DFT results

Ca2Ga7Ge (P-4m2) by DFT (r2SCAN) => enthalpy of formation -0.37 eV/atom
I41/amd Sn(100) on Fm-3m HoS(100), fit 2 by r2SCAN+rVV10 => work of separation 1.17 J m-2, smallest cross-interface atomic separation 3.14 Å, contact potential difference Φ(film) − Φ(substrate) 1.77 eV
tetragonal LaCmO2Cl2 (P4mm) by DFT (r2SCAN) => Cm–O nearest-neighbor distance 2.34 Å, minimum La–O interatomic distance 2.38 Å, Cm–Cl nearest-neighbor distance 3.12 Å, minimum La–Cl interatomic distance 3.15 Å
trigonal SrAl2Ge2O8 (P-3), conduction-band electrons by HSE06+SOC => thermopower at 600 K for a doping level of 1e+18 cm⁻³ -478 μV K⁻¹, thermopower at 600 K for a doping level of 1e+19 cm⁻³ -283 μV K⁻¹, thermopower at 600 K for a doping level of 1e+20 cm⁻³ -113 μV K⁻¹
monoclinic NaGd(SO4)2 (P2_1/m) by hybrid DFT (HSE06) => calculated energy gap 7.16 eV
orthorhombic NbV2Mo (Pmma) by DFT (r2SCAN) => enthalpy of formation -0.04 eV/atom
hexagonal ScZrNi4Ga2 (P-6m2) by DFT (r2SCAN) => bulk modulus K 148 GPa
orthorhombic Sc3Mn2Si3 (Cmcm) by DFT (r2SCAN) => modulus of rigidity 74.9 GPa, tensile modulus 180 GPa, Poisson's ratio (μ) 0.20, theoretical density 4.04 g/cc, modulus of hydrostatic compression 98.8 GPa, universal elastic anisotropy (AU) 0.26
tetragonal SbAlPAs (I4_1md) by DFT (r2SCAN) => theoretical density 5.198 g/cc, nearest-neighbor distance averaged over all atoms 2.619 Å, cell parameter a 5.473 Å, cell length c 10.86 Å, average distance from the Sb site to its 6 nearest neighbors 2.773 Å
monoclinic Rb2NaPuBr6 (P2_1/c) by r2SCAN+rVV10 => modulus of rigidity 7.0 GPa, tensile modulus 18.5 GPa, Poisson's ratio (μ) 0.33, theoretical density 4.41 g/cc, modulus of hydrostatic compression 18.0 GPa, universal elastic anisotropy (AU) 0.74
tetragonal Zr4Mo3C2N2 (I4/mmm), (001) slab by DFT (r2SCAN) => workfunction 2.44 eV
Y3NiRu2 (P4/mmm) by DFT (r2SCAN) => modulus of rigidity 48.8 GPa, tensile modulus 127 GPa, Poisson's ratio (μ) 0.30, theoretical density 7.53 g/cc, modulus of hydrostatic compression 108 GPa, universal elastic anisotropy (AU) 0.40